First-principles data

Cu4 Pd2 Sr3 in C2/m by r²SCAN => density of states at the Fermi energy 0.37 per eV per atom
Li1 Rb1 S2 Sn1 in C2/m by r2SCAN+rVV10 shifted to the HSE06 gap => index of refraction at 7° to the a-axis for a wavelength of 589 nm 2.25, index of refraction for b-polarized light (589 nm) 2.40, principal refractive index at 589 nm (axis nearly normal to the ab plane) 2.62
amorphous Ta68Al25Zr7 oxide by r2SCAN with HSE06's shift (remark: a learned potential made the glass) => computed Eg (Tauc) 4.773 eV, index of refraction at 633 nm 1.990
In4 Ir1 La1 in Pmma by r²SCAN => ε2 at 3 eV excluding the intraband (Drude) term 16, ε2 at 5 eV excluding the intraband (Drude) term 7.8